Simulation summary

Calculations on the rubidium thallium silver bromide Rb₄Tl₃AgBr₈ in R3̄m, #166 with r2SCAN+rVV10 yield a Bader volume averaged over Rb sites of 29.2 Å3, a Bader volume averaged over Tl sites of 33.0 Å3, a Bader volume averaged over Ag sites of 23.2 Å3 and a Bader volume averaged over Br sites of 41.9 Å3.
With r2SCAN, we obtain for Ga on Zr's site next to Hf on Zr's site in monoclinic ZrO2 in P21/c (remark: the host may rearrange around Ga_Zr–Hf_Zr(+1); the host may rearrange around Ga_Zr–Hf_Zr(+2)) a (+1/+2) CTL above the VBM of -0.30 eV.